AgAl$_{2}$CuS$_{4}$ in I$\bar{4}$2m (under 20 GPa) was studied in HSE06 hybrid DFT, where its ΔV/V$_{0}$ equals -15.97 %.

KNi$_{2}$Se$_{2}$ in I4/mmm (under 4 GPa) was studied in DFT (PBEsol), where its ΔV/V$_{0}$ equals -7.045 %.

Ru2Ge3 in P-4c2 (at 3 GPa) was studied in HSE06 hybrid DFT, where its ΔV/V$_{0}$ equals -1.516 %.

La$_{3}$N$_{2}$Sn in I4/mmm (under 3 GPa) was studied in r2SCAN meta-GGA, where its ΔV/V$_{0}$ equals -3.341 %.

CCa$_{2}$IrZn in P4/mmm (under 15 GPa) was studied in r2SCAN meta-GGA, where its ΔV/V$_{0}$ equals -14.32 %.

La6MoO12 in R-3 (at 4 GPa) was studied in r2SCAN meta-GGA, where its ΔV/V$_{0}$ equals -2.834 %.

Within DFT (PBEsol), AlAsGa$_{2}$P$_{2}$ in P$\bar{3}$m1 (under 4.5 GPa) is found to have a ΔV/V$_{0}$ of -4.244 %.

Within rVV10, C$_{26}$H$_{28}$N$_{4}$O$_{2}$ in P2$_{1}$/c (under 0.5 GPa) is found to have a ΔV/V$_{0}$ of -3.153 %.

CuAu-ordered GaAlAs2 in P-4m2 (at 2 GPa) was studied in DFT (PBEsol), where its ΔV/V$_{0}$ equals -2.615 %.

Within r2SCAN meta-GGA, AlB2N3 in P3m1 (at 1.5 GPa) is found to have a ΔV/V$_{0}$ of -0.504 %.

Within r2SCAN+D3(BJ), CdPbSeTe in P3m1 (under 3 GPa) is found to have a ΔV/V$_{0}$ of -9.160 %.

Within r2SCAN meta-GGA, BaIrPb in P4/nmm (under 4 GPa) is found to have a ΔV/V$_{0}$ of -8.242 %.